crystal & space group & system & theory & remark & result \\
\hline
cubic BaNbF₇ & Pa3̄ & - & r2SCAN & - & EFG V_zz (Nb) -5.52 ×10²¹ V/m²; niobium electric field gradient (EFG) asymmetry parameter 0.00; Nb NQCC (absolute value) 42.7 MHz; frequency of the uppermost Nb NQR line 7.12 MHz \\
2H delafossite YCuO₂ & - & under biaxial strain of -2.4% in the (101̄0) plane & LDA & doubtful & hole effective mass (harmonic mean over directions) 1.483 m_e \\
tetragonal MgBeSn₂P₄ & I4̄ & self-trapped hole & r2SCAN & no self-trapped carrier was found & polaron binding energy 0.00 eV \\
rhombohedral Zn₂GaV₃O₈ & R3̄ & - & r2SCAN+U & - & second-order elastic constant C11 299 GPa; second-order elastic constant C12 136 GPa; second-order elastic constant C13 129 GPa; second-order elastic constant C33 331 GPa; second-order elastic constant C44 70.3 GPa; second-order elastic constant C14 16.9 GPa \\
orthorhombic BaRh₅P₂ & Immm & - & r2SCAN & - & imaginary part of the dielectric constant due to interband transitions at 0.5 eV 33; imaginary part of the dielectric constant due to interband transitions at 0.75 eV 42; imaginary part of the dielectric constant due to interband transitions at 1 eV 45; imaginary part of the dielectric constant due to interband transitions at 1.25 eV 36; imaginary part of the dielectric constant due to interband transitions at 1.5 eV 31; imaginary part of the dielectric constant due to interband transitions at 2 eV 22 \\
rhombohedral ordered Hg₀.₅Cd₀.₅O & R3̄m & cadmium self-interstitial, at the chemical potentials of the host's decomposition phases & r2SCAN with HSE06 band edges & further charges may be stable & charge-state +1 formation energy (E_F at the VB maximum) 2.51 eV \\
orthorhombic Tm₃Rh₃Ga₈ & Immm & - & r2SCAN & - & real part of the dielectric constant at a wavelength of 633 nm 2.6; ε_2 at 633 nm 22 \\
Tl4AgNp3O12 & Im-3m & - & r2SCAN+U & - & EFG V_zz (Tl) 3.92 ×10²¹ V/m²; thallium electric field gradient (EFG) asymmetry parameter 0.00; EFG V_zz (Ag) 0.00 ×10²¹ V/m² \\
orthorhombic ScRh₄Si₂ & Pnma & - & r2SCAN & metallic, and in good metals electrons carry most of the heat & B/G 2.73; longitudinal sound velocity 6.11 km/s; transverse speed of sound 3.03 km/s; average sound velocity 3.40 km/s; T_D 419 K; minimum lattice contribution to the thermal conductivity 1.2 W/m-K \\
monoclinic YAg₂O₄ & C2/c & - & r2SCAN & without LO-TO splitting & ω_max(Γ) 579 cm^-1 \\
monoclinic CdMnBr₄ & P2/m & - & r2SCAN+U+rVV10 & - & ΔE_f -1.15 eV per atom \\
orthorhombic Na₂Ga₂GeSe₆ & Fdd2 & - & r2SCAN+rVV10 & - & pressure derivative of the band gap 61.6 meV/GPa; calculated bandgap volume deformation potential α_V -1.61 eV; calculated rate of change of the minimum vertical gap with the natural logarithm of volume -1.61 eV; incompressibility K 26.1 GPa \\